{"formula": "Cd4ZnO5", "sg": "I4", "xc": "r²SCAN", "CV at 50 K [J/(mol K)]": 54, "CV at 100 K [J/(mol K)]": 123, "CV at 200 K [J/(mol K)]": 194, "CV at 298 K [J/(mol K)]": 220, "CV at 600 K [J/(mol K)]": 241, "CV at 1000 K [J/(mol K)]": 246}
{"formula": "MgAl2Te4", "sg": "I-42m", "xc": "r2SCAN+rVV10", "CV at 50 K [J/(mol K)]": 66.5, "CV at 100 K [J/(mol K)]": 109.9, "CV at 200 K [J/(mol K)]": 149.8, "CV at 298 K [J/(mol K)]": 162.4, "CV at 600 K [J/(mol K)]": 171.5, "CV at 1000 K [J/(mol K)]": 173.6}